1. AgAlS2 in P3m1: harmonic phonons in HSE06 (as a correction to r²SCAN's) ratio of the lowest phonon gap's upper edge to its lower (1 if there is no gap) by HSE06 1.00, zero-point energy by HSE06 39.8 meV per atom, vibrational entropy at 298 K by HSE06 132.8 J/(mol K), harmonic heat capacity at 298 K by HSE06 89.2 J/(mol K)
2. trigonal SrMg<sub>2</sub>N<sub>2</sub> in P-3m1, No. 164: harmonic phonons in HSE06 (as a correction to r²SCAN's) ratio of the lowest phonon gap's upper edge to its lower (1 if there is no gap) by HSE06 1.00, zero-point energy by HSE06 60.1 meV per atom, vibrational entropy at 298 K by HSE06 98.5 J/(mol K), harmonic heat capacity at 298 K by HSE06 100.0 J/(mol K)
3. cubic Ba<sub>2</sub>GaNbO<sub>6</sub> in Fm-3m, No. 225: harmonic phonons in HSE06 (as a correction to r²SCAN's) ratio of the lowest phonon gap's upper edge to its lower (1 if there is no gap) by HSE06 1.23, zero-point energy by HSE06 57.6 meV per atom, vibrational entropy at 298 K by HSE06 220 J/(mol K), harmonic heat capacity at 298 K by HSE06 203 J/(mol K)